First-principles data

According to LDA, BaFCl in F-43m has a cell volume (Z = 4) of 306.1 Å³ and a volume per atom of 25.51 Å³.
At the PBEsol level, Ga5Hf2 in P4/mbm shows a conventional cell volume of 251.8 Å³ and a number of atoms in the cell of 14.
According to PET-OMat-S+D3(BJ) (machine-learned potential), Cd2Hg3S2Te3 in Cm has a unit cell volume of 620.7 Å³ and a number of formula units Z of 2.
At the PBEsol level, InTi2 in P63/mmc shows a conventional cell volume (6 atoms) of 107.4 Å³.
At the r2SCAN level, Os4NiTaSc2B2 in P4/mbm shows a unit cell volume (20 atoms) of 268.6 Å³.
According to PBEsol, AuV in R-3m has a volume of the conventional unit cell (hexagonal axes, 6 atoms) of 90.35 Å³ and a volume per atom of 15.06 Å³.
According to r2SCAN, Al4CuIr2 in R-3m has a cell volume V (hexagonal axes, 21 atoms) of 306.8 Å³.
At the r2SCAN level, Ga3Fe2Mn4 in C2/m shows a conventional cell volume (18 atoms) of 244.4 Å³ and a volume per atom of 13.58 Å³.
At the r2SCAN+rVV10 level, NiCuCd2Zn2 in C2/m shows a unit cell volume of 174.4 Å³ and a number of formula units Z of 2.
According to r2SCAN, PdTiGe in Pnma has a cell volume V (12 atoms) of 186.0 Å³ and a volume per atom of 15.50 Å³.
At the r2SCAN level, CdBaH2O2At2 in Cm shows a unit-cell volume of 408.4 Å³ and a number of atoms in the cell of 16.
According to HSE06, MnAg3Cl6 in P21/c has a unit cell volume of 486.2 Å³ and a number of formula units Z of 2.
According to PBEsol, MgScAlO4 in R3m has a unit-cell volume (hexagonal axes, Z = 3) of 226.0 Å³ and a volume per atom of 10.76 Å³.
According to HSE06+D3, Pt2BP7F24 in R3m has a unit cell volume (hexagonal axes) of 3388 Å³ and a number of formula units Z of 6.
According to PBEsol, PdTi2B2 in Cmmm has a cell volume V (Z = 2) of 111.0 Å³.
At the PBEsol level, GaInPAs in Cm shows a unit cell volume (24 atoms) of 574.7 Å³.
According to r2SCAN+rVV10, MoBS3 in P-3m1 has a cell volume V of 167.6 Å³ and a number of atoms in the cell of 10.
At the HSEsol level, β-Zn2BaAs2 shows a unit-cell volume of 224.0 Å³, a number of formula units Z of 2 and a volume per atom of 22.40 Å³.
According to HSE06+D3(BJ), BiSb3STe5 in Pm has a cell volume V (Z = 1) of 295.4 Å³.
According to r2SCAN, Pa2BiPmO8 in Pmmm has a volume of the unit cell of 162.7 Å³ and a number of atoms in the cell of 12.
According to PET-MAD-S 1.6 (machine-learned potential), W3TaSi8 in C2/m has a unit-cell volume (24 atoms) of 325.6 Å³.
At the r2SCAN level, Ga4Al5 in Cmmm shows a unit-cell volume (18 atoms) of 304.7 Å³.
At the r2SCAN level, Y3Pd2Ga9 in Immm shows a unit cell volume of 502.9 Å³ and a number of formula units Z of 2.
At the PBE level, RbAlO2 (rubidium aluminate) in Pna21 shows a volume of the unit cell (Z = 4) of 258.2 Å³.
According to r2SCAN, AgAu4Sn in C2/m has a volume of the conventional unit cell of 221.1 Å³ and a number of formula units Z of 2.
According to PBEsol, BaSr5Ga6 in Cm has a unit cell volume of 807.5 Å³ and a number of atoms in the cell of 24.
According to PBEsol, NbNaO2 in P-6m2 has a cell volume of 44.06 Å³, a number of atoms in the cell of 4 and a volume per atom of 11.02 Å³.
At the LDA level, Mg3BaTe4 in Pm-3m shows a volume of the conventional unit cell of 242.2 Å³ and a number of formula units Z of 1.
According to r2SCAN+rVV10, BiBe3Hf2 in R-3m has a volume of the conventional unit cell (hexagonal axes, Z = 6) of 614.2 Å³.
According to LDA, hcp elemental cadmium (remark: doubtful: it relaxed to a cell whose proportions differ from the given one's by over 8%) has a volume of the unit cell (2 atoms) of 39.80 Å³ and a volume per atom of 19.90 Å³.
At the PBEsol level, YMnC in Pnma shows a unit-cell volume of 179.0 Å³ and a number of formula units Z of 4.
At the r2SCAN level, GaCsHP3O10 in P2/c shows a unit cell volume of 464.0 Å³ and a number of formula units Z of 2.